DFT results

| Crystal | Symmetry | System | Functional | Result |
|---|---|---|---|---|
| VCaAs$_{2}$O$_{8}$ | C2/m | - | HSE06 | largest spin moment on one atom 0.853 μB |
| CuPd$_{6}$Ni$_{2}$ | Fmmm | - | r2SCAN | energy above hull 7 meV/atom; cohesive energy 4.24 eV/atom; density 10.98 g/cm³ |
| monoclinic FeMoO4 | P2/c, No. 13 | - | HSE06 | sizes of the largest moments within atomic spheres (Fe) 3.43 μB |
| WMnZn$_{2}$N$_{4}$ | I$\bar{4}$2m | - | r2SCAN and HSE06 | static dielectric constant 12.3 |
| Ir$_{6}$CoFe$_{2}$ | P$\bar{3}$1m | +1.5% biaxial strain in the (0001) plane | WC | density of states within about 0.2 eV of the Fermi level 1.041 states/eV per atom; spin polarisation near the Fermi level -10.58 %; largest spin moment on one atom 2.517 μB |
| γ-AlTi | P4/mmm | (100) facet | r2SCAN+rVV10 | work function 4.44 eV |
| Hf$_{2}$Sc$_{13}$CsSe$_{12}$S$_{12}$ | P2/m | (001) facet | r2SCAN+rVV10 | surface ionization energy 4.80 eV |
| DyCsS$_{2}$ | P6$_{3}$/mmc | - | r2SCAN+rVV10 | distance to the next valence band 0.00 eV |
| Pd$_{7}$YAs$_{2}$ | I4/mmm | - | r2SCAN | colour CIELAB (L*) 79; colour CIELAB (a*) 0.00; colour CIELAB (b*) 5; colour CIELAB (C*) 5 |
| Pd$_{2}$Te$_{2}$Se | P2$_{1}$/m | - | r2SCAN | interband ε2 (3 eV) 8.0; interband ε2 (5 eV) 4.5 |
| Al$_{5}$Ni$_{2}$Sc | I4/mmm | - | r2SCAN | shear modulus 82.1 GPa; Young's modulus 199 GPa; Poisson ratio 0.21; density 4.25 g/cm³; hydrostatic bulk modulus 116 GPa; universal anisotropy index 0.14 |
| FeCrVGe | F$\bar{4}$3m | - | r2SCAN | magnetisation 0.24 T; spin polarisation at Fermi level -100 % |